{"compound": "YbTl2LiCl6", "space_group": "#14", "method": "r2SCAN+rVV10", "magnetic moment [μB per formula unit]": 1.0}